1. CeAuCd (space group P-62m): DFT-r2SCAN cohesive energy (E_coh) 3.49 eV per atom, D(EF) 0.85 per eV per atom, bare Sommerfeld coefficient 6.00 mJ/(mol K²), ρ 10.13 g cm⁻³, SOC-corrected formation energy -0.646 eV per atom
2. ReBe22 (space group Fd-3m): DFT-r2SCAN isochoric molar heat capacity at 50 K 9 J/(mol K), isochoric molar heat capacity at 100 K 64 J/(mol K), isochoric molar heat capacity at 200 K 239 J/(mol K), isochoric molar heat capacity at 298 K 363 J/(mol K), isochoric molar heat capacity at 600 K 506 J/(mol K), isochoric molar heat capacity at 1000 K 547 J/(mol K)
3. Sc3CoSn2 (space group Pnma): DFT-r2SCAN formation energy relative to the convex hull 55 meV atom⁻¹, cohesive energy (E_coh) 4.46 eV per atom, D(EF) 0.41 per eV per atom, bare Sommerfeld coefficient 5.76 mJ/(mol K²), ρ 5.65 g cm⁻³, SOC-corrected formation energy -0.570 eV per atom
4. Sc6SiTe3Se2 (space group C2/m): DFT-r2SCAN formation energy relative to the convex hull 4 meV atom⁻¹, cohesive energy (E_coh) 4.84 eV per atom, D(EF) 0.52 per eV per atom, bare Sommerfeld coefficient 14.9 mJ/(mol K²), ρ 5.05 g cm⁻³, SOC-corrected formation energy -1.442 eV per atom
5. Ni3Pd3S8 (space group R-3m): DFT-r2SCAN formation energy relative to the convex hull 69 meV atom⁻¹, cohesive energy (E_coh) 3.95 eV per atom, D(EF) 0.43 per eV per atom, bare Sommerfeld coefficient 14.1 mJ/(mol K²), ρ 5.40 g cm⁻³
6. Na2ZnB6O11 (space group C2/c): DFT-r2SCAN isochoric molar heat capacity at 50 K 50 J/(mol K), isochoric molar heat capacity at 100 K 120 J/(mol K), isochoric molar heat capacity at 200 K 212 J/(mol K), isochoric molar heat capacity at 298 K 282 J/(mol K), isochoric molar heat capacity at 600 K 402 J/(mol K), isochoric molar heat capacity at 1000 K 456 J/(mol K)
7. Ta4Rh5Zn (space group P4/mmm): DFT-r2SCAN formation energy relative to the convex hull 63 meV atom⁻¹, cohesive energy (E_coh) 6.56 eV per atom, D(EF) 0.73 per eV per atom, bare Sommerfeld coefficient 17.3 mJ/(mol K²), ρ 14.26 g cm⁻³, SOC-corrected formation energy -0.515 eV per atom
8. CaMgPt2Ga4 (space group Amm2): DFT-r2SCAN formation energy relative to the convex hull 30 meV atom⁻¹, cohesive energy (E_coh) 4.05 eV per atom, D(EF) 0.32 per eV per atom, bare Sommerfeld coefficient 6.08 mJ/(mol K²), ρ 8.50 g cm⁻³, SOC-corrected formation energy -0.720 eV per atom
9. Ag9In4:Pt,Bi (4 Pt_Ag per 36 Ag sites, 2 Bi_In per 16 In sites): DFT-r2SCAN (remark: it fails the test of stability) relative volume of formation -7.31 %, enthalpy of formation -0.108 eV/atom, energy above the convex hull of competing phases 0.054 eV/atom
10. La2W2Si2C (space group C2/m): DFT-r2SCAN formation energy relative to the convex hull 12 meV atom⁻¹, cohesive energy (E_coh) 6.32 eV per atom, D(EF) 0.25 per eV per atom, bare Sommerfeld coefficient 4.06 mJ/(mol K²), ρ 8.69 g cm⁻³, SOC-corrected formation energy -0.496 eV per atom
11. TaTcIrAl (space group F-43m): DFT-r2SCAN formation energy relative to the convex hull 0.0 meV atom⁻¹, cohesive energy (E_coh) 7.06 eV per atom, D(EF) 0.02 per eV per atom, bare Sommerfeld coefficient 0.24 mJ/(mol K²), ρ 13.9 g cm⁻³, SOC-corrected formation energy -0.828 eV per atom
12. RuPt (space group Pmma), at the lattice parameters of FePt: PBEsol+DMFT γel 7.178 mJ/(mol K²)
13. NaSbO3 (space group Fd-3m): DFT-r2SCAN isochoric molar heat capacity at 50 K 15.5 J/(mol K), isochoric molar heat capacity at 100 K 43.5 J/(mol K), isochoric molar heat capacity at 200 K 78.0 J/(mol K), isochoric molar heat capacity at 298 K 96.0 J/(mol K), isochoric molar heat capacity at 600 K 115.5 J/(mol K), isochoric molar heat capacity at 1000 K 121.0 J/(mol K)
14. Ca3TiN3 (space group Cmcm): PBEsol+DMFT γel 4.403 mJ/(mol K²)
15. B3As2Sb (space group P3m1): DFT-PBEsol lowest optical-branch frequency at the BZ center (negative for an imaginary mode) 97.38 cm⁻¹, mean linear expansion coefficient α at 300 K 4.259 ×10⁻⁶ K⁻¹, linear thermal expansivity normal to the c-axis at 300 K 4.395 ×10⁻⁶ K⁻¹, linear expansion coefficient α∥c at 300 K 3.987 ×10⁻⁶ K⁻¹, average Grüneisen parameter at 300 K 0.817, Cp at 300 K 107.04 J/(mol K)
16. Na2CoMn2S6 (space group C2/m): DFT-r2SCAN formation energy relative to the convex hull 38 meV atom⁻¹, cohesive energy (E_coh) 3.74 eV per atom, D(EF) 0.30 per eV per atom, bare Sommerfeld coefficient 7.7 mJ/(mol K²), ρ 3.30 g cm⁻³
17. CaMg3La2Ni4 (space group C222): PBEsol+DMFT γel 18.46 mJ/(mol K²)
18. BaAcMnO4 (space group I4mm): r²SCAN+U formation energy relative to the convex hull 12 meV atom⁻¹, D(EF) 0.13 per eV per atom, bare Sommerfeld coefficient 2.10 mJ/(mol K²), ρ 7.68 g cm⁻³, SOC-corrected formation energy -2.968 eV per atom
19. ScGaO2 (space group P21/c): PET-MAD, harmonic, at constant volume, on a structure that the potential relaxed and DFT didn't MLIP harmonic CV(298 K) 79.2 J/(mol K)
20. OsPd8 (space group I4/mmm): PBEsol+DMFT γel 26.532 mJ/(mol K²)
21. VCr5Rh6 (space group Immm): DFT-r2SCAN formation energy relative to the convex hull 15 meV atom⁻¹, cohesive energy (E_coh) 4.76 eV per atom, D(EF) 0.91 per eV per atom, bare Sommerfeld coefficient 25.8 mJ/(mol K²), ρ 9.44 g cm⁻³
22. CsMo6Se7 (space group R-3): DFT-r2SCAN formation energy relative to the convex hull 8 meV atom⁻¹, cohesive energy (E_coh) 4.48 eV per atom, D(EF) 0.38 per eV per atom, bare Sommerfeld coefficient 12.5 mJ/(mol K²), ρ 6.09 g cm⁻³; vs experiment: density = 6.33 g/cm³ (X-ray density from lattice parameters)
23. CoRu5Ni6Cu3 (space group P31m): PBEsol+DMFT γel 60.81 mJ/(mol K²)
24. Ni3Sn4 alloyed with In at 4 of 12 Sn positions: DFT-r2SCAN relative volume of formation -11.4 %, enthalpy of formation -0.227 eV/atom, energy above the convex hull of competing phases 0.015 eV/atom
25. La2Pt15Au2 (space group R-3m): DFT-r2SCAN formation energy relative to the convex hull 35 meV atom⁻¹, cohesive energy (E_coh) 5.75 eV per atom, D(EF) 0.71 per eV per atom, bare Sommerfeld coefficient 31.9 mJ/(mol K²), ρ 17.78 g cm⁻³, SOC-corrected formation energy -0.470 eV per atom
26. YCo2As2 (space group I4/mmm): DFT-r2SCAN formation energy relative to the convex hull 102 meV atom⁻¹, cohesive energy (E_coh) 4.57 eV per atom, D(EF) 0.33 per eV per atom, bare Sommerfeld coefficient 3.85 mJ/(mol K²), ρ 7.55 g cm⁻³
27. VMnAl2, thin film exposing the (110) face, around 12 Å in thickness: PBEsol+DMFT γel 13.436 mJ/(mol K²)
28. Ti3MoGa2 (space group Cmmm): PBEsol+DMFT γel 5.250 mJ/(mol K²)
29. Sc2ZrO5 (space group Cmcm): PET-MAD, harmonic, at constant volume, on a structure that the potential relaxed and DFT didn't MLIP harmonic CV(298 K) 152.0 J/(mol K)
30. Fe2Co7Al2B8 (space group Imm2): r²SCAN, harmonic phonon entropy at 298 K calculated with r2SCAN 314 J/(mol K), highest Γ-point phonon frequency without LO-TO splitting (r2SCAN) 790 cm⁻¹, largest imaginary phonon frequency (r2SCAN, given as negative, 0 if none) 0 cm⁻¹, lowest Γ-point optical phonon frequency (r2SCAN, negative if imaginary) 76 cm⁻¹, avg. phonon freq. (DFT, r2SCAN) 390 cm⁻¹, zero-point energy (r2SCAN) 72.6 meV atom⁻¹
31. ordered Ti2Ta0.5Nb0.5 (space group P-1): DFT-r2SCAN formation energy relative to the convex hull 80 meV atom⁻¹, cohesive energy (E_coh) 5.44 eV per atom, D(EF) 1.29 per eV per atom, bare Sommerfeld coefficient 9.15 mJ/(mol K²), ρ 7.37 g cm⁻³, SOC-corrected formation energy 0.076 eV per atom
32. Ba3MgRhO6 (space group R-3c): DFT-r2SCAN lattice vibrational entropy at 50 K 23 J/(mol K), lattice vibrational entropy at 100 K 78 J/(mol K), lattice vibrational entropy at 200 K 187 J/(mol K), lattice vibrational entropy at 298 K 273 J/(mol K), lattice vibrational entropy at 600 K 447 J/(mol K), lattice vibrational entropy at 1000 K 583 J/(mol K)